DFT results

[r²SCAN] RbKAgO(NO3) [P4, no. 75]: volume of the conventional unit cell = 608.3 Å³, number of formula units Z = 4